{"compound": "film of cubic TiN(100) on rhombohedral InSe(0001), fit 2", "method": "r2SCAN+rVV10", "remark": "this method failed a lab check: work of separation", "work of separation per unit area [J/m^2]": 0.514}
{"compound": "NaBaAgHfSe₄", "space_group": "I-4", "method": "HISS", "remark": "doubtful", "electron effective mass [m_e]": 0.60}
{"compound": "YAuGa", "space_group": "C2/m", "method": "r2SCAN meta-GGA", "volume [Å3/atom]": 20.6}
{"compound": "glassy Si₂₈.₆Na₉.₅O₆₁.₉", "method": "r2SCAN meta-GGA", "remark": "a learned potential made the glass", "DC dielectric constant": 5.34}
{"compound": "Hf₃Pt₄Si₄", "space_group": "Immm", "method": "r2SCAN meta-GGA", "free-carrier plasma energy without interband screening [eV]": 1.75, "minimum unscreened ħω_p over polarizations [eV]": 1.48, "energy of the lowest-lying plasmon [eV]": 19.82, "total solar absorptance of an opaque surface [%]": 50, "daylight transmittance of a 10 nm film [%]": 25, "hyperbolic bandwidth [eV]": 0.00}
{"compound": "Pt7Cu4", "space_group": "P-1", "system": "(010) surface, 4.6 Å film", "method": "vdW-DF-cx", "density of states N(E) averaged over approximately EF ± 0.2 eV [states/eV per atom]": 1.245}
{"compound": "BiB₂O₄F", "space_group": "P3₂", "system": "holes", "method": "HSE06 with spin–orbit coupling", "Seebeck coefficient at 900 K and a carrier concentration of 1e+18 cm⁻³ [μV K⁻¹]": 853, "Seebeck coefficient at 900 K and a carrier concentration of 1e+19 cm⁻³ [μV K⁻¹]": 655, "Seebeck coefficient at 900 K and a carrier concentration of 1e+20 cm⁻³ [μV K⁻¹]": 456, "Seebeck coefficient at 900 K and a carrier concentration of 1e+21 cm⁻³ [μV K⁻¹]": 256}
{"compound": "MgSc₂Co", "space_group": "P4/mmm", "method": "PBEsol+DMFT", "maximum long-time d-shell magnetic moment in the paramagnetic phase [μ_B]": 0.459, "largest instantaneous d-shell magnetic moment [μ_B]": 1.474}
{"compound": "TlCaLaBr₆", "space_group": "P-31c", "method": "r2SCAN+rVV10", "principal component of the electric field gradient at the thallium site [×10²¹ V/m²]": 1.76, "quadrupole asymmetry parameter for thallium": 0.00, "principal component of the electric field gradient at the calcium site [×10²¹ V/m²]": 0.00, "principal component of the electric field gradient at the lanthanum site [×10²¹ V/m²]": 1.55, "quadrupole asymmetry parameter for lanthanum": 0.00, "abs(CQ) for La [MHz]": 7.71}
{"compound": "RuPd₂Pt₂", "space_group": "R-3m", "method": "r2SCAN meta-GGA", "Re(ε) at 633 nm": -26, "imaginary part of the dielectric function at 633 nm": 24}
{"compound": "Ta₂Sn", "space_group": "I4/mmm", "method": "r2SCAN meta-GGA", "frequency of the lowest Γ-point optical mode (negative values denote imaginary frequencies) [cm-1]": 154.1, "300 K lattice-scattering resistivity in the basal plane [μΩ cm]": 20.57, "phonon resistivity ρph parallel to c at room temperature [μΩ cm]": 16.64, "λe-ph": 0.306, "conduction-electron mean free path at room temperature [nm]": 9.516}
{"compound": "Pr₃Th₄N₇", "space_group": "R3", "method": "r2SCAN, from the optical spectrum", "Drude plasma frequency [eV]": 4.48}
{"compound": "K₇AgCrV₈Te₇O₄₈(0001) slab", "space_group": "P3", "system": "no spin", "method": "r2SCAN meta-GGA", "surface energy γ [J/m^2]": 0.36}
{"compound": "ScCu₄Sn(100) slab", "space_group": "F-43m", "system": "terminated by a half-occupied layer of Sc over 2 Cu", "method": "r2SCAN meta-GGA", "outward displacement of the outermost Sc atoms relative to the slab centre [Å]": -0.33}
{"compound": "Mg₄Ag₅Au", "space_group": "C2/m", "method": "r2SCAN meta-GGA", "single-crystal elastic constant C11 [GPa]": 109, "single-crystal elastic constant C12 [GPa]": 72.2, "single-crystal elastic constant C13 [GPa]": 62.0, "single-crystal elastic constant C22 [GPa]": 138, "single-crystal elastic constant C23 [GPa]": 33.5, "single-crystal elastic constant C33 [GPa]": 139}
{"compound": "Ca₄GeAs", "space_group": "P4/mmm", "method": "r2SCAN meta-GGA", "single-crystal elastic constant C11 [GPa]": 75.1, "single-crystal elastic constant C12 [GPa]": 34.6, "single-crystal elastic constant C13 [GPa]": 14.0, "single-crystal elastic constant C33 [GPa]": 91.7, "single-crystal elastic constant C44 [GPa]": 19.8, "single-crystal elastic constant C66 [GPa]": 40.7}
{"compound": "MgGaVO4", "space_group": "P4122", "method": "r2SCAN+U", "VB1–VB2 splitting in the spin channel of the VBM [eV]": 0.02}
{"compound": "Rh2SnP", "space_group": "Pmmn", "method": "r2SCAN meta-GGA", "compression modulus [GPa]": 167}
{"compound": "YCrO₄F", "space_group": "C2/m", "system": "holes", "method": "r2SCAN with spin–orbit coupling", "remark": "The holes are so heavy that they may hop rather than move in bands, which the calculation assumes", "Seebeck coefficient at 900 K and a carrier concentration of 1e+18 cm⁻³ [μV K⁻¹]": 826, "Seebeck coefficient at 900 K and a carrier concentration of 1e+19 cm⁻³ [μV K⁻¹]": 628, "Seebeck coefficient at 900 K and a carrier concentration of 1e+20 cm⁻³ [μV K⁻¹]": 429, "Seebeck coefficient at 900 K and a carrier concentration of 1e+21 cm⁻³ [μV K⁻¹]": 228}
{"compound": "KSrP", "space_group": "Pnma", "method": "r2SCAN+rVV10", "energy above the ground-state hull [meV per atom]": 0.0, "atomisation energy per atom [eV atom⁻¹]": 3.07, "mass density [g/cm³]": 2.78}
{"compound": "RbYTe₂", "space_group": "P6₃/mmc", "method": "r2SCAN meta-GGA", "r2SCAN electron-phonon coupling constant λ at a doping of 0.05 holes per atom": 0.162, "logarithmic average frequency of the Eliashberg function α²F(ω) from r2SCAN with 0.05 doped holes per atom [meV]": 8.2, "anisotropic Tc at a doping of 0.05 holes per atom (r2SCAN) [K]": 0.0, "r2SCAN Tc for p-type doping of 0.05 holes per atom [K]": 0.0}
{"compound": "Hf₂NbGa", "system": "(110) film, about 7 Å thick", "method": "v2-sregTM", "density of states N(E) averaged over approximately EF ± 0.2 eV [states/eV per atom]": 1.054}
{"compound": "YSc₅", "space_group": "Cm", "method": "r2SCAN meta-GGA", "single-crystal elastic constant C11 [GPa]": 103, "single-crystal elastic constant C12 [GPa]": 24.9, "single-crystal elastic constant C13 [GPa]": 28.8, "single-crystal elastic constant C22 [GPa]": 99.1, "single-crystal elastic constant C23 [GPa]": 35.9, "single-crystal elastic constant C33 [GPa]": 96.4}
{"compound": "Ru₂Rh₄Pd", "space_group": "R-3m", "method": "r2SCAN meta-GGA", "volume [Å3/atom]": 13.8}